Within r2SCAN+SOC, hole transport in BiSc(BO$_{3}$)$_{2}$ (#148) is found to have a thermopower at 300 K for a doping level of 1e+18 cm⁻³ of 733 μV K⁻¹, a thermopower at 300 K for a doping level of 1e+19 cm⁻³ of 534 μV K⁻¹, a thermopower at 300 K for a doping level of 1e+20 cm⁻³ of 338 μV K⁻¹ and a thermopower at 300 K for a doping level of 1e+21 cm⁻³ of 150 μV K⁻¹.